Calculated properties

1. Br₂Cl₂Te (#13): r2SCAN+rVV10 density ρ 3.73 g/cm³, atomization energy per atom 2.21 eV per atom
2. Ca₃N₄NaNb (#2), no spin: PBE density ρ 3.31 g/cm³, atomization energy per atom 4.85 eV per atom
3. B₄ScY (#191): r²SCAN E_form -0.75 eV per atom
4. Pd5In3 (Pbam): PBE density ρ 10.55 g/cm³, energy relative to the most stable decomposition products 0 meV/atom, atomization energy per atom 3.70 eV per atom, total DOS at the Fermi energy 0.44 per eV per atom
5. B₂Ni₂Y (#15): PBE shear modulus 69 GPa, Young modulus 181 GPa
6. ordered HgSe₀.₅Te₀.₅ (#115): PBEsol c44 18.94 GPa, Hill-averaged Poisson ratio 0.366, polycrystalline longitudinal elastic wave velocity v_l 2.846 km/s, polycrystalline transverse sound velocity 1.308 km/s, Debye temperature from elastic constants 138.5 K
7. Br₆GdLi₃ (#12): PBE maximum magnetic moment on an individual atom 6.90 μB, net magnetization 0.29 T, min(E_non-FM) − E_FM 0.0 meV per magnetic atom
8. AgNbO₃ (silver niobium oxide) (#46): r²SCAN density ρ 6.74 g/cm³, atomization energy per atom 5.64 eV per atom [observed: AgNbO3 (phase not stated): density = 6.8 g/cm³ (theoretical (X-ray) density)]